First-principles data

gamma′-gallium selenide, pressurized to 2 GPa; HSE06+D3; theoretical band gap 1.71 eV [lab value: GaSe (layered) at ambient pressure: band gap 2.05 eV]
Ba5SrO6 [C2/m], La on Sr's site; r2SCAN with HSE06 band edges (remark: Its formation energy is below zero at every Fermi level, so either the crystal takes up this defect in bulk, or a competing phase that would limit it isn't listed); (+/0) level relative to the valence band maximum 3.48 eV; (+/0) level's depth below the conduction band minimum 0.00 eV
Bi4MgO8 [P1]; r2SCAN; max. polar LO freq. 646 1/cm
HfTi2 [P6/mmm]; r2SCAN; reflectance at 450 nm 55 %; reflectance at 550 nm 58 %; reflectance at 633 nm 60 %; reflectance at 650 nm 60 %
orthorhombic iron boride (Fe5B6) [Cmmm, #65], (010) surface, half a layer of Fe termination above B; r2SCAN; direction-averaged surface stress (tensile positive) 2.6 N/m
KVO2(SeO4)·3H2O [P21]; r2SCAN; average Bader volume of K 20.2 Å³; average Bader volume of V 6.7 Å³; average Bader volume of H 1.9 Å³; average Bader volume of Se 8.2 Å³; average Bader volume of O 16.6 Å³
P63/mmc Ti(10-10) on R-3m CuRhO2(01-12); r2SCAN+rVV10 (remark: this method failed a lab check: work of separation); W_sep 6.19 J m-2
double perovskite La2LiNbO6; r2SCAN; lowest zone-center optical phonon frequency (negative if imaginary) 69.44 1/cm